Within r²SCAN shifted to the HSE06 gap, KCoTiSe3 in P21/m is found to have a calculated onset above band gap of 0.11 eV, an onset of direct absorption at 10 per μm of 1.23 eV, a direct absorption at 589 nm of 29 per μm and an efficiency of an ideal solar cell 0.5 μm thick by direct absorption of 25.6 %.

Within r²SCAN+rVV10 shifted to the HSE06 gap, Ag2PtBr8 in C2/m is found to have a calculated onset above band gap of 0.14 eV, an onset of direct absorption at 10 per μm of 2.05 eV and an efficiency of an ideal solar cell 0.5 μm thick by direct absorption of 20.5 %.

Cs2 O6 Pu1 Rb2 in C2/m was studied in r²SCAN shifted to the HSE06 gap + spin-orbit coupling, where its calculated onset above band gap equals 0.41 eV, its onset of direct absorption at 10 per μm equals 4.09 eV, its direct absorption at 589 nm equals 0.00 per μm and its efficiency of an ideal solar cell 0.5 μm thick by direct absorption equals 9.2 %.

Within r²SCAN+rVV10 shifted to the HSE06 gap, Cs3Ho3PuS8 in R-3m (remark: 4f levels left out) is found to have a calculated onset above band gap of 0.20 eV, an onset of direct absorption at 10 per μm of 3.98 eV, a direct absorption at 589 nm of 0.19 per μm and an efficiency of an ideal solar cell 0.5 μm thick by direct absorption of 17.2 %.

Within r²SCAN shifted to the HSE06 gap + spin-orbit coupling, Al2 Po3 in Imm2 is found to have a calculated onset above band gap of 0.28 eV, an onset of direct absorption at 10 per μm of 1.85 eV, a direct absorption at 589 nm of 18 per μm and an efficiency of an ideal solar cell 0.5 μm thick by direct absorption of 7.1 %.

BOS in P1 was studied in r²SCAN+rVV10 shifted to the HSE06 gap, where its calculated onset above band gap equals 1.20 eV, its onset of direct absorption at 10 per μm equals 3.34 eV, its direct absorption at 589 nm equals 0.00 per μm and its efficiency of an ideal solar cell 0.5 μm thick by direct absorption equals 1.2 %.

Br8 In3 Na1 Tl4 in R-3m was studied in r²SCAN+rVV10 shifted to the HSE06 gap, where its calculated onset above band gap equals 0.15 eV, its onset of direct absorption at 10 per μm equals 3.10 eV, its direct absorption at 589 nm equals 0.81 per μm and its efficiency of an ideal solar cell 0.5 μm thick by direct absorption equals 19.4 %.

Within r²SCAN shifted to the HSE06 gap, Li1 Pu1 S2 in R-3m is found to have a calculated onset above band gap of 0.79 eV, an onset of direct absorption at 10 per μm of 2.33 eV, a direct absorption at 589 nm of 0.38 per μm and an efficiency of an ideal solar cell 0.5 μm thick by direct absorption of 11.3 %.

Au1 Po1 Rb1 in Pmma was studied in r²SCAN shifted to the HSE06 gap + spin-orbit coupling, where its calculated onset above band gap equals 0.12 eV, its onset of direct absorption at 10 per μm equals 1.76 eV and its efficiency of an ideal solar cell 0.5 μm thick by direct absorption equals 27.8 %.

Within r²SCAN shifted to the HSE06 gap, Sm4HoN5 in I4 (remark: 4f levels left out) is found to have a calculated onset above band gap of 0.25 eV, an onset of direct absorption at 10 per μm of 1.16 eV, a direct absorption at 589 nm of 23 per μm and an efficiency of an ideal solar cell 0.5 μm thick by direct absorption of 20.2 %.

Within r²SCAN+U shifted to the HSE06 gap, Mn2 Na14 O9 in P-3 is found to have a calculated onset above band gap of 0.04 eV, an onset of direct absorption at 10 per μm of 4.27 eV, a direct absorption at 589 nm of 2.2 per μm and an efficiency of an ideal solar cell 0.5 μm thick by direct absorption of 21.5 %.

Within r²SCAN+rVV10 shifted to the HSE06 gap, Ag2 Ge1 Mn1 Te4 in Pmn2<sub>1</sub> is found to have a calculated onset above band gap of 0.10 eV, a direct absorption at 589 nm of 12 per μm and an efficiency of an ideal solar cell 0.5 μm thick by direct absorption of 28.4 %.

Br6 Ga2 U1 in P2<sub>1</sub>/c was studied in r²SCAN+U shifted to the HSE06 gap, where its calculated onset above band gap equals 0.41 eV, its onset of direct absorption at 10 per μm equals 4.10 eV, its direct absorption at 589 nm equals 0.00 per μm and its efficiency of an ideal solar cell 0.5 μm thick by direct absorption equals 5.7 %.

Zn3Mn3O8 in C2/m was studied in r²SCAN+U shifted to the HSE06 gap, where its calculated onset above band gap equals 0.43 eV, its onset of direct absorption at 10 per μm equals 2.47 eV, its direct absorption at 589 nm equals 4.1 per μm and its efficiency of an ideal solar cell 0.5 μm thick by direct absorption equals 18.0 %.

Ba6 S1 Se3 Te2 in C2/m was studied in r²SCAN+rVV10 shifted to the HSE06 gap, where its calculated onset above band gap equals 0.32 eV, its onset of direct absorption at 10 per μm equals 3.06 eV, its direct absorption at 589 nm equals 0.00 per μm and its efficiency of an ideal solar cell 0.5 μm thick by direct absorption equals 7.4 %.

Within r²SCAN+rVV10 shifted to the HSE06 gap, As2 Rb1 S4 in P-1 is found to have a calculated onset above band gap of 0.31 eV, an onset of direct absorption at 10 per μm of 2.90 eV, a direct absorption at 589 nm of 0.00 per μm and an efficiency of an ideal solar cell 0.5 μm thick by direct absorption of 6.5 %.

Ag2 F8 Hf1 K1 in P-1 was studied in r²SCAN shifted to the HSE06 gap, where its calculated onset above band gap equals 0.01 eV, its onset of direct absorption at 10 per μm equals 1.27 eV, its direct absorption at 589 nm equals 3.5 per μm and its efficiency of an ideal solar cell 0.5 μm thick by direct absorption equals 21.6 %.

Br4 Cu1 Rb1 Tl1 in P-1 was studied in r²SCAN+rVV10 shifted to the HSE06 gap, where its calculated onset above band gap equals 0.13 eV, its onset of direct absorption at 10 per μm equals 1.73 eV and its efficiency of an ideal solar cell 0.5 μm thick by direct absorption equals 26.5 %.

Within r²SCAN+U shifted to the HSE06 gap, Ce1 O6 Ra2 Ta1 in C2/m is found to have a calculated onset above band gap of 2.04 eV, an onset of direct absorption at 10 per μm of 6.38 eV, a direct absorption at 589 nm of 0.00 per μm and an efficiency of an ideal solar cell 0.5 μm thick by direct absorption of 2.5 %.

Fe2 Ra1 S3 in Amm2 was studied in r²SCAN shifted to the HSE06 gap, where its calculated onset above band gap equals 0.00 eV, its onset of direct absorption at 10 per μm equals 2.17 eV, its direct absorption at 589 nm equals 0.00 per μm and its efficiency of an ideal solar cell 0.5 μm thick by direct absorption equals 19.4 %.

Cd2 Fe1 Na3 O6 in C2/m was studied in r²SCAN+U shifted to the HSE06 gap, where its calculated onset above band gap equals 0.15 eV, its onset of direct absorption at 10 per μm equals 2.22 eV, its direct absorption at 589 nm equals 4.1 per μm and its efficiency of an ideal solar cell 0.5 μm thick by direct absorption equals 20.8 %.

Cu1 Li1 N2 Sr2 in P4<sub>2</sub>/mnm was studied in r²SCAN shifted to the HSE06 gap, where its calculated onset above band gap equals 0.29 eV, its onset of direct absorption at 10 per μm equals 2.52 eV, its direct absorption at 589 nm equals 4.2 per μm and its efficiency of an ideal solar cell 0.5 μm thick by direct absorption equals 23.3 %.

Within r²SCAN shifted to the HSE06 gap, Ca3 Mg1 Sn2 in Ibam is found to have a calculated onset above band gap of 0.34 eV, an onset of direct absorption at 10 per μm of 1.31 eV, a direct absorption at 589 nm of 67 per μm and an efficiency of an ideal solar cell 0.5 μm thick by direct absorption of 12.0 %.

Within r²SCAN+rVV10 shifted to the HSE06 gap, La1 Na1 Se4 Sn2 in P2/m is found to have a calculated onset above band gap of 0.58 eV, an onset of direct absorption at 10 per μm of 2.53 eV, a direct absorption at 589 nm of 4.0 per μm and an efficiency of an ideal solar cell 0.5 μm thick by direct absorption of 20.0 %.